First-principles data

Compound  Space group  System  Functional  Remark  Result
SrHg2  P6/mmm  -  r2SCAN  -  reflectance (450 nm) 48 %; reflectance (550 nm) 56 %; reflectance (633 nm) 67 %; reflectance (650 nm) 68 %
zinc-blende GaAs  F-43m  S on As's site next to Sn on Ga's site  r2SCAN  -  metastable transition level above valence band (+2/+1) 0.64 eV; metastable transition level above valence band (+1/0) 0.66 eV
Zn3SeS2  #9  interstitial H  HSE06  -  transition level above valence band (+1/-1) 1.96 eV; transition level below conduction band (+1/-1) 1.03 eV
V4ZnC2S  P-6m2  -  HSE06  -  density of states within about 0.2 eV of the Fermi level 0.514 states/eV per atom
Sc-Rh-Zn compound Sc3RhZn2  #123  -  HSE06  -  volume 18.1 Å³/atom
Ca2AmSbO6  #7  121Sb Mössbauer spectrum  r2SCAN  -  isomer shift against InSb (Sb) 8.16 mm/s; quadrupole coupling (Sb) 1.12 mm/s; field gradient Vzz (Sb) -2.55 ×10²¹ V/m²; field gradient's asymmetry (Sb) 0.69
Nb-Au-Ga compound NbAuGa  #11  -  r2SCAN  -  quadrupole coupling size (Ga) 26.3 MHz; highest NQR line (Ga) 14.1 MHz
C20H18N8NiS4  #2  -  r2SCAN+rVV10  -  hole mass (at 8° from c) 3.8 m_e; hole mass (at 9° from a) 39 m_e
AgZn3GaS5  P1  -  r2SCAN  signs depend on the cell's orientation  second-harmonic coefficient (d33) 0.58 pm/V; second-harmonic coefficient (d16) -0.55 pm/V; second-harmonic coefficient (d31) -0.50 pm/V; second-harmonic coefficient (d14) -0.02 pm/V
monoclinic Ga2O3  -  substitutional S impurity at the O site  HSE06  S_O(+4) may not be converged; the host may rearrange around S_O(+4); shallow levels aren't counted  highest stable charge 4 e
ordered W0.25Mo0.75B  #38  -  r2SCAN  -  nearest neighbours (B–B) 1.85 Å; nearest neighbours (Mo–B) 2.32 Å; nearest neighbours (W–B) 2.32 Å
ThNBr  #129  -  r2SCAN  -  density 8.02 g/cm³; energy above competing phases -332 meV/atom; cohesive energy 6.26 eV/atom